First-principles data

We ran r2SCAN on TaNbSi [Fmmm] (remark: metallic, and in good metals electrons carry most of the heat) and found that its Wiedemann–Franz estimate of κe at T = 300 K is 18 W/m·K, its K/G is 1.85, its compressional wave velocity is 5.98 km/s, its transverse wave speed cT is 3.35 km/s, its average sound speed v_avg is 3.73 km/s, its TD is 440 K and its theoretical minimum κL is 1.1 W/m·K.